Simulation summary

[r2SCAN+U+rVV10] cubic Na6VBr8 [Fm-3m]: effective density of valence states at 300 K = 1.7e+21 per cm³, distance to the next valence band of its spin = 0.00 eV, distance to the valence top of the other spin = 1.63 eV
[r2SCAN with HSE06 band edges] CdZnS2 [Pna21], S on Zn's site: transition level above valence band (-1/-2) = 2.06 eV, transition level below conduction band (-1/-2) = 0.63 eV
[r²SCAN] orthorhombic Ta2VPt [Ama2]: net moment = 0.0 μB per atom
[r²SCAN] tetragonal Ta3Nb4 [I4/mmm]: reflectance (450 nm) = 50 %, reflectance (550 nm) = 45 %, reflectance (633 nm) = 49 %, reflectance (650 nm) = 52 %
[r²SCAN] tetragonal Sc3IrAu2 [P4/mmm]: calculated band gap = 0.0 eV
[r²SCAN] tetragonal K2Hf4Sb4ON [P4/mmm]: bulk modulus = 41 GPa
[r2SCAN+rVV10] hexagonal Ba5As3(10-11) [P63/mcm], outermost layer Ba, subsurface As, from the bulk band edges: surface ionization energy = 2.6 eV
[PBEsol] cubic MgLa2Zn [Fm-3m], neutral vacancy on the Mg sublattice, 32-site supercell: density of states within about 0.4 eV of the Fermi level = 1.014 states/eV per atom
[r²SCAN] monoclinic Sc4BiSb2As [P2/m]: bulk modulus = 73 GPa
[r²SCAN] monoclinic CsInP2O7 [P21/c], at a temperature of 300 K: median speed (heat carriers) = 1.6 km/s
[r²SCAN] rhombohedral Pt2CuGe4 [R-3m]: states at the Fermi level per eV per atom of its element (Pt 5d) = 0.21, states at the Fermi level per eV per atom of its element (Cu 3d) = 0.19, states at the Fermi level per eV per atom of its element (Ge 4s) = 0.077, states at the Fermi level per eV per atom of its element (Ge 4p) = 0.35
[r2SCAN with spin–orbit coupling] RbAgCO3 [Ibca]: valence spin splitting = 0.00 meV, valence spin splitting coefficient α = 0.00 eV Å, conduction spin splitting = 0.00 meV, conduction spin splitting coefficient α = 0.00 eV Å
[r²SCAN] cubic Ba4Cu3ScO9 [Pm-3n]: bulk modulus = 124 GPa
[r2SCAN+rVV10 with HSE06 band edges] monoclinic GaTe [C2/m], F on Te's site, site 4i at 0.04 0 0.33, in the growth that favours it most: formation energy with Fermi level at valence band top (charge +1) = 1.15 eV, formation energy with Fermi level at valence band top (charge 0) = 1.91 eV, formation energy with Fermi level at valence band top (charge -1) = 2.38 eV, formation energy with Fermi level at valence band top (charge -2) = 4.21 eV, formation energy with Fermi level at valence band top (charge -3) = 5.38 eV
[r²SCAN] Nb3WB4 [Amm2], (104) surface: surface energy = 3.4 J/m²
[r²SCAN] orthorhombic Ba3Mg8Zn3 [Immm]: resistivity times mean free path along worst axis = 25.8 ×10⁻¹⁶ Ω m²
[r2SCAN+rVV10] CsCl-type YSb, 121Sb Mössbauer parameters: isomer shift against InSb (Sb) = 0.45 mm/s, quadrupole coupling (Sb) = 0.00 mm/s
[r2SCAN+D3(BJ)] monoclinic BiAs7S12 [Pm], (010)-plane biaxial strain: +1.6%, cell clamped out of plane: energy relative to the unstrained cell = 1.504 meV/atom, mean in-plane stress, positive in tension = 0.638 GPa
[r2SCAN+rVV10 shifted to the HSE06 gap] monoclinic ScSbSe3 [P21/m]: refractive index at 589 nm (nearly perpendicular to the ab plane) = 3.36, refractive index at 589 nm (at 3° from a) = 3.83, refractive index at 589 nm (along b) = 3.95
[r²SCAN] Pt2Ag3Zn4 [C2/m]: unscreened plasma energy of free electrons = 6.88 eV, least unscreened plasma energy over polarisations = 5.76 eV, plasmonic quality −ε1/ε2 at 633 nm = 1.8, sunlight absorbed by an opaque piece = 24 %, daylight through a 10 nm film = 42 %, width of hyperbolic range = 0.00 eV
[HSE06] Na2MnTiF8 [Cmmm]: sizes of the largest moments within atomic spheres (Mn) = 4.05 μB
[r2SCAN+rVV10 with HSE06 band edges] MgHgSe2 [P3m1], interstitial Se, in the growth that favours it most: formation energy with Fermi level at valence band top (charge +2) = 0.59 eV, formation energy with Fermi level at valence band top (charge +1) = 0.94 eV, formation energy with Fermi level at valence band top (charge 0) = 1.36 eV
[PBEsol] monoclinic Pb6Sn2Se7Te [Pm], neutral Sn-on-Pb antisite defect (site 3 of 6), 32-atom supercell, elemental reference states: defect formation energy = 0.2 eV
[r2SCAN+rVV10] BaSrPtAl [R3m]: site moments (Ba) = 0.06 μB, site moments (Sr) = 0.04 μB, site moments (Pt) = 0.05 μB
[r2SCAN+rVV10] LaAlTe3 [Pnma]: quadrupole coupling size (Al) = 7.47 MHz, highest NQR line (Al) = 2.22 MHz
[HSEsol] hexagonal Pt5Cu [P-62m], applied [0001]–[1-100] shear of +1.8%: calculated band gap = 0.0 eV
[r²SCAN] monoclinic Fe4Co3Ni(114) [P2/m]: work function = 4.9 eV
[r²SCAN] rhombohedral SrCaAu4Zn2 [R-3m]: colour CIELAB (L*) = 85, colour CIELAB (a*) = 2, colour CIELAB (b*) = 5, colour CIELAB (C*) = 5
[r2SCAN+rVV10] monoclinic Ta2WTe6 [C2/m]: reflectance (450 nm) = 40 %, reflectance (550 nm) = 40 %, reflectance (633 nm) = 38 %, reflectance (650 nm) = 38 %
[r²SCAN] tetragonal TiPd6Pt [P4/mmm]: bulk modulus = 201 GPa
[r2SCAN+rVV10] YSc2Rh3Ni3In3 [Imm2] (remark: doubtful: it includes the strain energy of another functional's geometry): energy of mixing from ScRhNiIn and YRhNiIn in the F-43m structure = 4.448 meV/atom
[r2SCAN+rVV10] trigonal Ti2MoSe2Te4 [P3m1], using the Ta2MoSe2Te4 cell parameters: density of states within about 0.2 eV of the Fermi level = 0.271 states/eV per atom